Computed values

formula	space group	theory	result
Ta3Nb7Si4B2	Cm	DFT-PBE	volume of the conventional unit cell 486.4 Å³; number of formula units Z 2
Sn	Pm-3m	CHGNet 0.3.0 (machine-learned potential)	unit cell volume 31.16 Å³; number of atoms in the cell 1
FrScO2	P63/mmc	hybrid DFT (HSE06)	unit cell volume 134.6 Å³; number of formula units Z 2; volume per atom 16.83 Å³
RbCoSe2	I-4m2	DFT-PBEsol	volume of the unit cell (8 atoms) 194.6 Å³
HfTaCN	P3m1	PET-OMat-S (machine-learned potential)	volume of the conventional unit cell (4 atoms) 45.94 Å³
Ga3AlAs4	Cm	DFT (r2SCAN)	volume of the unit cell 371.8 Å³; number of formula units Z 2
SrIr2P2	I4/mmm	PET-MAD-S 1.6 (machine-learned potential)	unit-cell volume 190.7 Å³; number of formula units Z 2; volume per atom 19.07 Å³
SrTa2O6	Pbam	DFT-PBE	conventional cell volume (Z = 2) 247.7 Å³
GaAl2As3	P3m1	DFT (r2SCAN)	unit cell volume 137.0 Å³; number of formula units Z 1; volume per atom 22.83 Å³
RhPt	P4/mmm	PET-OMAD-S (machine-learned potential)	conventional cell volume (Z = 1) 28.38 Å³
NaInI4	I-4	DFT (r2SCAN)	unit cell volume (Z = 2) 596.1 Å³
WNb2Si2	P4/mbm	AM05	cell volume (10 atoms) 150.4 Å³; volume per atom 15.04 Å³
MnFe8Pd3	Pmmm	MS1	cell volume V 155.1 Å³; number of atoms in the cell 12
Cs3K2NaAs2	C2/m	SevenNet-l3i5 (machine-learned potential)	volume of the unit cell 764.7 Å³; number of atoms in the cell 16; volume per atom 47.79 Å³
Li2PtF6	P4_2/mnm	PET-MAD-S 1.6 (machine-learned potential)	conventional cell volume (18 atoms) 195.5 Å³
TaSi2C3	P3m1	DFT-PBEsol	unit cell volume (Z = 2) 138.4 Å³
Sr2SnGeO6	I4/m	DFT (r2SCAN)	cell volume 242.0 Å³; number of formula units Z 2
Th2COCl2	P-4m2	r2SCAN+rVV10	cell volume 117.4 Å³; number of atoms in the cell 6
MoNi5Si6	P4mm	PET-OMat-S (machine-learned potential)	volume of the conventional unit cell 145.2 Å³; number of atoms in the cell 12; volume per atom 12.10 Å³
KLaSiSe2S2	P21	hybrid DFT (HSE06)	unit cell volume (14 atoms) 399.8 Å³; volume per atom 28.56 Å³
Mg2Pb3S4Se	R-3m	DFT (r2SCAN)	unit cell volume (hexagonal axes) 704.7 Å³; number of atoms in the cell 30
Ni3Pt5Pd6Al2	C2	SevenNet-l3i5 (machine-learned potential)	cell volume 464.8 Å³; number of atoms in the cell 32
Zr8C3N5	Cm	r2SCAN+rVV10	unit cell volume (32 atoms) 396.0 Å³
MnCo5Ga4	P4/mmm	DFT-PBEsol	volume of the conventional unit cell 114.0 Å³; number of atoms in the cell 10